Computed values

Within HISS, PtTa [P4/mmm, No. 123] is found to have a cell volume (Z = 1) of 31.77 Å³ and a volume per atom of 15.89 Å³.
Within r2SCAN+rVV10, MoNbInO₇ [P3̄, No. 147] is found to have a cell volume of 276.4 Å³, a number of atoms in the cell of 20 and a volume per atom of 13.82 Å³.
Within r2SCAN+rVV10, TiMoZrSe₃Te₃ [Cm, No. 8] is found to have a cell volume of 455.3 Å³ and a number of formula units Z of 2.
Within DFT-r2SCAN, ScK₂BO₄ [F4̄3m, No. 216] is found to have a cell volume of 483.0 Å³ and a number of formula units Z of 4.
Within DFT-PBEsol, Ti9CuC6Sb2 [C2/m] is found to have a cell volume of 457.9 Å³ and a number of atoms in the cell of 36.
Within DFT-r2SCAN, BiLa₇Rb₂₄Sb₁₆O₄₈ [P3̄m1, No. 164] is found to have a cell volume of 2053 Å³, a number of atoms in the cell of 96 and a volume per atom of 21.39 Å³.
Al₇GaN₈ [Pm, No. 6] was studied in PET-OMAD-S+D3(BJ) (machine-learned potential), where its cell volume equals 166.3 Å³, its number of formula units Z equals 1 and its volume per atom equals 10.39 Å³.
TlTeS [P21/c] was studied in r2SCAN+rVV10, where its cell volume equals 734.2 Å³ and its number of atoms in the cell equals 24.
Within DFT-r2SCAN, CeOTe [F4̄3m, No. 216] is found to have a cell volume (Z = 4) of 301.2 Å³.
Within DFT-r2SCAN, Al₂Mg [Immm, No. 71] is found to have a cell volume (6 atoms) of 107.9 Å³ and a volume per atom of 17.99 Å³.
ordered Si₀.₅Ge₀.₅ [P6₃/mmc, No. 194] was studied in MACE-MPA-0 (machine-learned potential), where its cell volume (4 atoms) equals 73.52 Å³.
Within MACE-MPA-0 (machine-learned potential), SnSi₄C₅ [P3m1, No. 156] is found to have a cell volume of 116.5 Å³ and a number of formula units Z of 1.
Within DFT-r2SCAN, AlFe₃ [P6₃/mmc, No. 194] is found to have a cell volume of 98.00 Å³ and a number of formula units Z of 2.
Within r2SCAN+rVV10, SnW₂S₅Te [Cm, No. 8] is found to have a cell volume of 391.2 Å³, a number of formula units Z of 2 and a volume per atom of 21.73 Å³.
Eu2RhH5 [I4mm] was studied in DFT-r2SCAN, where its cell volume equals 207.2 Å³ and its number of atoms in the cell equals 16.
FeNd₂BaS₅ [I4/mcm, No. 140] was studied in DFT-PBE, where its cell volume equals 838.4 Å³, its number of atoms in the cell equals 36 and its volume per atom equals 23.29 Å³.